crystal & space group & functional & result \\
\hline
Hf2TiVO8 & Pmm2 & r2SCAN & conventional cell volume (Z = 1) 149.9 Å³ \\
trigonal tellurium & - & optB88-vdW & volume of the conventional unit cell (3 atoms) 102.9 Å³ \\
ordered Cd$_{0.75}$Zn$_{0.25}$S & P$\bar{4}$3m & Stillinger-Weber (force field) & volume of the unit cell (8 atoms) 188.3 Å³; volume per atom 23.54 Å³ \\
V$_{5}$Ni & Cmcm & r2SCAN & conventional cell volume (Z = 4) 305.8 Å³ \\
SrSnF4 & P4/nmm & r2SCAN+rVV10 & unit cell volume 183.8 Å³; number of atoms in the cell 12 \\
Ca$_{3}$Ga$_{3}$Si$_{2}$SbO$_{14}$ & P321 & HSE06 & volume of the unit cell 286.1 Å³; number of formula units Z 1; volume per atom 12.44 Å³ \\
LuAlH$_{6}$ & R$\bar{3}$m & r2SCAN+D4 & conventional cell volume (hexagonal axes, Z = 3) 189.0 Å³; volume per atom 7.876 Å³ \\
Pd$_{3}$S$_{2}$ & R32 & r2SCAN & unit cell volume (hexagonal axes, 15 atoms) 257.9 Å³ \\
MgCoN & P4$_{2}$/mmc & r2SCAN & conventional cell volume 72.96 Å³; number of formula units Z 2 \\
NaRu$_{11}$O$_{44}$(BrO$_{3}$) & P1 & optB86b-vdW & conventional cell volume (Z = 1) 948.0 Å³ \\
ScRhIn$_{5}$ & P4/mmm & LDA & volume of the conventional unit cell 143.8 Å³; number of formula units Z 1; volume per atom 20.54 Å³ \\
PtTe2 & P-3m1 & r2SCAN+rVV10 & cell volume 74.97 Å³; number of atoms in the cell 3; volume per atom 24.99 Å³ \\
CuMnO2 & Cmcm & r2SCAN+U & unit-cell volume 185.3 Å³; number of formula units Z 4 \\
sodium cuprate(III) & C2/m & PET-MAD-S 1.6+D3(BJ) (machine-learned potential) & unit cell volume 89.16 Å³; number of atoms in the cell 8; volume per atom 11.15 Å³ \\
Zr$_{2}$Ti$_{2}$Mo$_{3}$N$_{7}$ & R3m & PBEsol & unit cell volume (hexagonal axes, Z = 3) 429.3 Å³ \\
SrNiAl$_{4}$Si$_{2}$ & P4/mmm & r2SCAN & unit-cell volume 141.2 Å³; number of atoms in the cell 8 \\